| Crystal | Symmetry | Method | Average nearest-neighbor distance around S (CN = 4) [Å] |
|---|---|---|---|
| NaMg2InSe2S2 | Fmm2 | HSE06 | 2.539 |